Calculations on a-Al0.63Ge0.2Si0.17O1.685 with r2SCAN+rVV10 (remark: a learned potential made the glass) yield a ρ of 3.301 g/cm³, a Young's modulus of 118.660 GPa, an average number of nearest neighbors per cation of 4.425, an average distance between bonded atoms of 1.778 Å and a formation energy of -2.824 eV atom⁻¹.